Crystal, Symmetry, System, Functional, Remark, Result
amorphous GeAsS (atomic ratio Ge:As:S = 10:32:58), -, -, r²SCAN+rVV10, a learned potential made the glass; this method failed its lab check; its conductivities tend to be low, κ at room temperature in the Allen-Feldman model 0.188 W/m·K; coefficient of thermal diffusivity at room temperature 0.137 mm²/s
beta-niobium subcarbide, -, -, M06-SX, -, density of states within about 0.4 eV of the Fermi energy 0.254 states/eV per atom
ordered Hf₀.₅Zr₀.₅O₂, P2₁, Zrᵢ, r²SCAN with HSE06 band edges, further charges may be stable, charge-state transition level (+2/+3) referenced to the VBM 3.55 eV; charge-state transition level (+2/+3) under the CBM 2.15 eV; charge-state transition level (+1/+2) referenced to the VBM 3.73 eV; charge-state transition level (+1/+2) under the CBM 1.98 eV
kesterite silver zinc tin sulfide, -, -, HSE06 + spin-orbit coupling, -, "a-axis electrical conductivity per relaxation time σ/τ of the undoped material at 900 K 0.00021 ×10¹⁸ per Ω m s; conductivity-to-relaxation-time ratio (undoped, c direction, 900 K) 0.00022 ×10¹⁸ per Ω m s"
PtSeTe on MoSeTe, -, -, r²SCAN+rVV10 with HSE06 band edges, -, ΔE_c (top layer relative to the bottom layer) -0.209 eV
HfNbMo3, R3m, -, GGA-PBEsol, -, density of states within about 0.2 eV of the Fermi energy 0.666 states/eV per atom; Hill shear modulus 83.69 GPa; polycrystalline Young's modulus (Hill) 222.3 GPa; elastic modulus C11 320.3 GPa; elastic modulus C12 167.9 GPa; elastic modulus C13 171.8 GPa
La₆PaO₁₂, R3̄, -, r²SCAN, -, T_C 77 K; mean-field critical temperature 112 K; Weiss constant θ 112 K; magnon bandwidth 703 meV
rhombohedral Al₂O₃ (011̄2) with a cubic Mo (100) overlayer, -, -, r²SCAN+rVV10, -, shortest interatomic distance across the interface 2.19 Å; interface dipole 0.593 eV